* RbHgScF₆ (space group P312): r2SCAN conduction-band effective mass 0.98 mₑ